{"formula": "yttrium molybdate", "sg": "Pba2", "case": "T/K = 300", "xc": "r2SCAN meta-GGA", "upper cut-off frequency enclosing 50% of the integrated spectral thermal conductivity κ(ω) for 100 nm grains [cm^-1]": 37}
{"formula": "Sr2Al6O11", "sg": "Pnnm", "case": "at 600 K", "xc": "r2SCAN meta-GGA", "upper cut-off frequency enclosing 50% of the integrated spectral thermal conductivity κ(ω) for 100 nm grains [cm^-1]": 141, "upper cut-off frequency enclosing 90% of the integrated spectral thermal conductivity κ(ω) for 100 nm grains [cm^-1]": 550}
{"formula": "MnCo4S8", "sg": "C2/m", "case": "T/K = 600", "xc": "r2SCAN meta-GGA", "upper cut-off frequency enclosing 50% of the integrated spectral thermal conductivity κ(ω) for 100 nm grains [cm^-1]": 88, "upper cut-off frequency enclosing 90% of the integrated spectral thermal conductivity κ(ω) for 100 nm grains [cm^-1]": 172}
{"formula": "rock-salt SrS", "sg": "Fm-3m", "case": "at 600 K", "xc": "r²SCAN+rVV10", "upper cut-off frequency enclosing 50% of the integrated spectral thermal conductivity κ(ω) for 100 nm grains [cm^-1]": 90, "upper cut-off frequency enclosing 90% of the integrated spectral thermal conductivity κ(ω) for 100 nm grains [cm^-1]": 150}
{"formula": "magnesium nitride", "sg": "R-3c", "case": "T/K = 300", "xc": "r2SCAN meta-GGA", "upper cut-off frequency enclosing 50% of the integrated spectral thermal conductivity κ(ω) for 100 nm grains [cm^-1]": 162, "upper cut-off frequency enclosing 90% of the integrated spectral thermal conductivity κ(ω) for 100 nm grains [cm^-1]": 361}
{"formula": "AgZn2GaS4", "sg": "I-42m", "case": "at 300 K", "xc": "r2SCAN meta-GGA", "upper cut-off frequency enclosing 50% of the integrated spectral thermal conductivity κ(ω) for 100 nm grains [cm^-1]": 54, "upper cut-off frequency enclosing 90% of the integrated spectral thermal conductivity κ(ω) for 100 nm grains [cm^-1]": 132}
{"formula": "Sr2SbH", "sg": "P4/nmm", "case": "T/K = 300", "xc": "r²SCAN+rVV10", "upper cut-off frequency enclosing 50% of the integrated spectral thermal conductivity κ(ω) for 100 nm grains [cm^-1]": 74, "upper cut-off frequency enclosing 90% of the integrated spectral thermal conductivity κ(ω) for 100 nm grains [cm^-1]": 127}
{"formula": "Cu2SrGeSe4", "sg": "Ama2", "case": "T/K = 300", "xc": "r2SCAN meta-GGA", "upper cut-off frequency enclosing 50% of the integrated spectral thermal conductivity κ(ω) for 100 nm grains [cm^-1]": 36, "upper cut-off frequency enclosing 90% of the integrated spectral thermal conductivity κ(ω) for 100 nm grains [cm^-1]": 74}